Simulation summary

Q: What does GGA-PBEsol give for CoPtNi2Al4 (P4mm)?
A: The cell volume is 98.18 Å³ and the number of atoms in the cell is 8.

Q: What does r²SCAN give for Y2PtAs2 (P6_3mc, #186)?
A: The volume of the unit cell (10 atoms) is 222.1 Å³ and the volume per atom is 22.21 Å³.

Q: What does r²SCAN+U+rVV10 give for VBr3 (C2/c, #15)?
A: The volume of the unit cell (Z = 4) is 452.8 Å³ and the volume per atom is 28.30 Å³.

Task: estimate the GGA-PBE result for InCu3O2 (Pmma, #51).
Answer: volume of the unit cell 192.8 Å³ and number of formula units Z 2